First-principles data

* N2 Nb1 Y1 (P63/mmc, #194), conduction electrons: r²SCAN+SOC (remark: The undoped crystal's own electrons and holes change the coefficient by 10 μV/K or more up to 10¹⁹ per cm³ at 300 K, up to 10¹⁹ at 600 K and up to 10²⁰ at 900 K, and the second set's often at heavier doping and lower temperature too. Those values, of which some even have their sign reversed, hang on the gap, and on giving electrons and holes the same relaxation time. r2SCAN usually makes a gap too narrow. HSE06 gives these bands a gap of 0.35 eV) highest power factor over relaxation time (300 K) 9.5 ×10¹⁰ W/(m K² s), highest power factor over relaxation time (900 K) 74 ×10¹⁰ W/(m K² s)